Calculated properties

crystal & space group & system & theory & remark & limiting barrier from rutile TiO2 by HSE06 [eV] & barrier for holes from rutile TiO2 by HSE06 [eV] \\
\hline
geikielite (MgTiO3) & R-3 & (10-14) surface & band alignment (HSE06, as a correction to r2SCAN+rVV10) & about 1.6 eV less on a face of like energy & 0.11 & 0.11 \\